Simulation summary

Compound; Space group; Case; Functional; Result
Al1 V2; #139; on the lattice of Nb2Al; rSCAN; "density of states within about 0.2 eV of the Fermi level 1.075 states/eV per atom; mean Fermi velocity 2.422 10⁵ m/s"
MnAlF5; Cmcm; -; r²SCAN+U; theoretical least direct gap 4.90 eV